DFT results

Crystal; Symmetry; Theory; Result
YCo2; P6/mmm; r2SCAN + spin-orbit coupling; "m_orb(Co) for M ∥ c 0.049 Bohr magnetons; m_orb(Co) for M ∥ a 0.061 Bohr magnetons"
VWMnCo9; R3m; r2SCAN + spin-orbit coupling; "m_orb(V) for M ∥ c -0.025 Bohr magnetons; m_orb(V) for M ∥ a -0.016 Bohr magnetons"